First-principles data

| formula | space group | theory | result |
|---|---|---|---|
| TaVO$_{5}$ | Cm, No. 8 | GGA-PBEsol | hole mass (harmonic mean over directions) 2.184 m_e |
| ordered AlP$_{0.5}$As$_{0.5}$ | R3m, No. 160 | GGA-PBEsol | hole mass (harmonic mean over directions) 0.269 m_e; shear modulus (Hill average) 42.16 GPa; Young's modulus (Hill average) 106.7 GPa; elastic constant C11 140.0 GPa; elastic constant C12 47.99 GPa |